Within r2SCAN+SOC, Sc2Mn3Co (space group C2/m) is found to have an orbital moments (spins along b, Sc) of -0.002 μB.
Within r2SCAN+SOC, Co4NiGa5 (space group P4/mmm) is found to have an orbital moments (spins along a, Ni) of 0.006 μB and an orbital moments (spins along c, Ni) of 0.001 μB.
BaAg2CrS4 (space group I222) was studied in r2SCAN+SOC, where its orbital moments (spins along c, Ag) equals 0.005 μB, its orbital moments (spins along c, Cr) equals -0.022 μB, its orbital moments (spins along a, Ag) equals 0.002 μB and its orbital moments (spins along a, Cr) equals -0.019 μB.
VNi12Sb3 (space group P4/mmm) was studied in r2SCAN+SOC, where its orbital moments (spins along c, V) equals -0.003 μB and its orbital moments (spins along a, V) equals -0.001 μB.